DFT results

La2SiO5 (lanthanum oxyorthosilicate) (C2/c) was studied in r2SCAN, where its wavenumber shift per unit pressure of the highest-lying mode equals 9.2 cm-1/GPa, its mode Grüneisen parameter γ(ω_max) equals 0.69 and its B0 equals 71 GPa.
Within r2SCAN+rVV10, Fm-3m Li2O(111) on R-3m Ca2Pt3O8(0001) is found to have an interface separation energy of 1.12 J m-2 and a d_min (film–substrate) of 2.00 Å.